[r2SCAN+DMFT at 600 K with a fixed double counting, paramagnetic] FeAl2 (space group Fd-3m, #227), double counting: fixed, bands: r2scan, kelvin: 600: DMFT spectral gap in the paramagnetic state = 0.0 eV, mass enhancement m*/m from DFT+DMFT = 1.40, coefficient of the T-linear electronic heat capacity per formula unit in DMFT = 6.3 mJ/(mol K²), largest dynamically screened local magnetic moment along a single axis in the paramagnetic phase (DMFT) = 0.30 μ_B, largest instantaneous local magnetic moment along one axis from DMFT = 1.66 μ_B
[DFT (r2SCAN)] La2Cu4AlGe3 (space group P-4m2): electric field gradient (EFG) Vzz at lanthanum nuclei = 6.33 ×10²¹ V/m², quadrupole asymmetry parameter for lanthanum = 0.80, La NQCC (absolute value) = 31.5 MHz, highest NQR transition frequency for La = 6.29 MHz, electric field gradient (EFG) Vzz at aluminum nuclei = -3.10 ×10²¹ V/m², quadrupole asymmetry parameter for aluminum = 0.00